PdLi2Sb in F-43m, cubic, (110) face, top layer PdLi2Sb, then PdLi2Sb by r2SCAN -> Δz of surface Li (positive away from the slab center) -0.02 Å, Δz of surface Sb (positive away from the slab center) 0.13 Å, Δz of surface Pd (positive away from the slab center) -0.34 Å
alpha-MnTe in P6_3/mmc, hexagonal, (10-10) face, top layer Te, then 2 Mn by r2SCAN+rVV10 -> Δz of surface Te (positive away from the slab center) 0.05 Å
Ti2Si in I4/mcm, tetragonal, (100) face, top layer Ti, then Si by r2SCAN -> Δz of surface Ti (positive away from the slab center) -0.18 Å
V10Si6C in P-31m, trigonal, (10-11) face, top layer V, then VSi by r2SCAN -> Δz of surface V (positive away from the slab center) -0.28 Å
Ca2Zn3Si in Fmmm, (001) surface, ending in half a plane of Ca over 2 Zn by r2SCAN -> Δz of surface Ca (positive away from the slab center) -0.47 Å
YCa4S5 in I4/mmm, tetragonal, (110) face, top layer YCa4S5, then YCa4S5 by r2SCAN -> Δz of surface Ca (positive away from the slab center) -0.06 Å, Δz of surface S (positive away from the slab center) 0.06 Å, Δz of surface Y (positive away from the slab center) -0.26 Å
shimazakiite-4O (Ca2B2O5), (102) face, top layer O (out of CaBO2), then Ca (out of CaO), BO, O (out of CaO), CaBO (out of CaBO2) and CaO2 by r2SCAN -> Δz of surface O (positive away from the slab center) -0.09 Å
Pd2TmSi2 in I4/mmm, tetragonal, (001) face, top layer a half layer of Tm, then Si by r2SCAN -> Δz of surface Tm (positive away from the slab center) -0.38 Å
RbVO5P in P2_12_12_1, orthorhombic, (001) face, top layer O, then 2 O by r2SCAN+U -> Δz of surface O (positive away from the slab center) 0.77 Å
SrTi4O8 in C2/m, (001) surface, ending in half a plane of Sr over 4 O by r2SCAN+U (remark: The ionisation energy lies outside the usual range, so it may be wrong) -> Δz of surface Sr (positive away from the slab center) -0.36 Å
Zn3Ni2La4 in P2/m, monoclinic, (10-1) face, top layer Ni, then La by r2SCAN -> Δz of surface Ni (positive away from the slab center) -2.05 Å
MnP-type WP in Pnma, (101) surface, ending in P over P and W by r2SCAN -> Δz of surface P (positive away from the slab center) -0.05 Å